Calculated properties

DFT (r2SCAN) predicts that NiAs-type BeTe has a unit cell volume (4 atoms) of 77.68 Å³.